## C4H12N2O9SU (C2/m)
r²SCAN+rVV10 results
avg. Bader vol. (N): 6.5 Å^3
avg. Bader vol. (H): 5.8 Å^3
avg. Bader vol. (U): 14.7 Å^3
avg. Bader vol. (C): 9.2 Å^3
avg. Bader vol. (O): 16.3 Å^3
avg. Bader vol. (S): 3.5 Å^3

## C13H11FO4 (P-1)
r²SCAN+rVV10 results
avg. Bader vol. (C): 9.2 Å^3
avg. Bader vol. (H): 6.4 Å^3
avg. Bader vol. (O): 16.1 Å^3
avg. Bader vol. (F): 14.4 Å^3

## La3Ru3Al (Cmcm)
r2SCAN results
avg. Bader vol. (La): 22.6 Å^3
avg. Bader vol. (Ru): 25.9 Å^3
avg. Bader vol. (Al): 11.8 Å^3

## La2Ni3GaSn4 (P-4m2)
r2SCAN results
avg. Bader vol. (La): 22.9 Å^3
avg. Bader vol. (Ni): 17.1 Å^3
avg. Bader vol. (Ga): 18.9 Å^3
avg. Bader vol. (Sn): 23.5 Å^3

## Fe4SnAs12 (Im-3)
r2SCAN results
avg. Bader vol. (Fe): 11.2 Å^3
avg. Bader vol. (Sn): 20.4 Å^3
avg. Bader vol. (As): 19.0 Å^3

## Pd3AuB (Amm2)
r2SCAN results
avg. Bader vol. (Pd): 15.6 Å^3
avg. Bader vol. (Au): 18.2 Å^3
avg. Bader vol. (B): 5.8 Å^3

## MnScInTe3 (Pnma)
r²SCAN+rVV10 results
avg. Bader vol. (Mn): 15.1 Å^3
avg. Bader vol. (Sc): 12.0 Å^3
avg. Bader vol. (In): 29.2 Å^3
avg. Bader vol. (Te): 41.2 Å^3

## LaMnCoP2 (I-4m2)
r2SCAN results
avg. Bader vol. (La): 21.4 Å^3
avg. Bader vol. (Mn): 10.9 Å^3
avg. Bader vol. (Co): 12.2 Å^3
avg. Bader vol. (P): 20.2 Å^3

## Zr5Te (C2/m)
r2SCAN results
avg. Bader vol. (Zr): 21.4 Å^3
avg. Bader vol. (Te): 30.5 Å^3

## Ag4SF2 (P2/m)
r2SCAN results
avg. Bader vol. (Ag): 18.7 Å^3
avg. Bader vol. (S): 20.4 Å^3
avg. Bader vol. (F): 14.2 Å^3

## RhO(PO4) (C2/c)
r2SCAN results
avg. Bader vol. (Rh): 10.1 Å^3
avg. Bader vol. (P): 2.8 Å^3
avg. Bader vol. (O): 13.8 Å^3

## Rb2SbCl3F2 (P-1)
r²SCAN+rVV10 results
avg. Bader vol. (Rb): 26.8 Å^3
avg. Bader vol. (Sb): 18.0 Å^3
avg. Bader vol. (Cl): 32.7 Å^3
avg. Bader vol. (F): 16.8 Å^3

## ScAg6Zn5 (Cmmm)
r2SCAN results
avg. Bader vol. (Sc): 11.0 Å^3
avg. Bader vol. (Ag): 18.9 Å^3
avg. Bader vol. (Zn): 14.0 Å^3

## Ba2CrNpO6 (Fm-3m)
r²SCAN+U results
avg. Bader vol. (Ba): 21.9 Å^3
avg. Bader vol. (Cr): 7.8 Å^3
avg. Bader vol. (Np): 14.2 Å^3
avg. Bader vol. (O): 12.9 Å^3

## IrSi64 (P-43m)
r2SCAN results
avg. Bader vol. (Ir): 20.8 Å^3
avg. Bader vol. (Si): 19.9 Å^3

## CaYIO6 (P-31c)
r2SCAN results
avg. Bader vol. (Ca): 12.7 Å^3
avg. Bader vol. (Y): 12.9 Å^3
avg. Bader vol. (I): 8.3 Å^3
avg. Bader vol. (O): 15.4 Å^3

## Ca2B8O15 (P-1)
r2SCAN results
avg. Bader vol. (Ca): 12.1 Å^3
avg. Bader vol. (B): 1.4 Å^3
avg. Bader vol. (O): 14.7 Å^3

## Y6Te5Se (C2/m)
r²SCAN+rVV10 results
avg. Bader vol. (Y): 17.2 Å^3
avg. Bader vol. (Te): 40.5 Å^3
avg. Bader vol. (Se): 32.5 Å^3

## Ba2Zn6Ga3 (P-62m)
r2SCAN results
avg. Bader vol. (Ba): 26.8 Å^3
avg. Bader vol. (Zn): 19.6 Å^3
avg. Bader vol. (Ga): 23.3 Å^3

## WRh6Sn (P4/mmm)
r2SCAN results
avg. Bader vol. (W): 12.8 Å^3
avg. Bader vol. (Rh): 14.9 Å^3
avg. Bader vol. (Sn): 14.5 Å^3

## YMgCo (C2/m)
r2SCAN results
avg. Bader vol. (Y): 19.7 Å^3
avg. Bader vol. (Mg): 18.5 Å^3
avg. Bader vol. (Co): 27.2 Å^3

## BaMg2RhZn (P4/mmm)
r2SCAN results
avg. Bader vol. (Ba): 30.8 Å^3
avg. Bader vol. (Mg): 11.8 Å^3
avg. Bader vol. (Rh): 47.8 Å^3
avg. Bader vol. (Zn): 24.7 Å^3

## Ca2NiIrZn (Imm2)
r2SCAN results
avg. Bader vol. (Ca): 13.9 Å^3
avg. Bader vol. (Ni): 20.4 Å^3
avg. Bader vol. (Ir): 29.8 Å^3
avg. Bader vol. (Zn): 19.3 Å^3

## Li2UZr2S6 (C2/m)
r2SCAN results
avg. Bader vol. (Li): 3.8 Å^3
avg. Bader vol. (U): 19.8 Å^3
avg. Bader vol. (Zr): 13.1 Å^3
avg. Bader vol. (S): 29.0 Å^3

## Ta4BTe4 (Pbam)
r²SCAN+rVV10 results
avg. Bader vol. (Ta): 14.8 Å^3
avg. Bader vol. (B): 10.4 Å^3
avg. Bader vol. (Te): 38.3 Å^3

## ScNi2Ga2 (I4/mmm)
r2SCAN results
avg. Bader vol. (Sc): 11.6 Å^3
avg. Bader vol. (Ni): 15.5 Å^3
avg. Bader vol. (Ga): 15.8 Å^3

## Mg2MnPd8 (C2/m)
r2SCAN results
avg. Bader vol. (Mg): 5.4 Å^3
avg. Bader vol. (Mn): 11.1 Å^3
avg. Bader vol. (Pd): 18.1 Å^3

## CuAuSe3S (P21/m)
r2SCAN results
avg. Bader vol. (Cu): 14.3 Å^3
avg. Bader vol. (Au): 22.2 Å^3
avg. Bader vol. (Se): 24.2 Å^3
avg. Bader vol. (S): 22.4 Å^3

## Ba2Pt3AgGe4 (P-4m2)
r2SCAN results
avg. Bader vol. (Ba): 23.9 Å^3
avg. Bader vol. (Pt): 24.6 Å^3
avg. Bader vol. (Ag): 19.8 Å^3
avg. Bader vol. (Ge): 17.8 Å^3

## K2LiAsO4 (C2/m)
r2SCAN results
avg. Bader vol. (K): 19.2 Å^3
avg. Bader vol. (Li): 3.1 Å^3
avg. Bader vol. (As): 7.8 Å^3
avg. Bader vol. (O): 17.6 Å^3

## CaYZn10 (Pmmm)
r2SCAN results
avg. Bader vol. (Ca): 14.2 Å^3
avg. Bader vol. (Y): 16.6 Å^3
avg. Bader vol. (Zn): 17.0 Å^3

## Na2MgSi5O12 pyroxene
r2SCAN results
avg. Bader vol. (Na): 7.7 Å^3
avg. Bader vol. (Mg): 4.7 Å^3
avg. Bader vol. (Si): 2.7 Å^3
avg. Bader vol. (O): 14.1 Å^3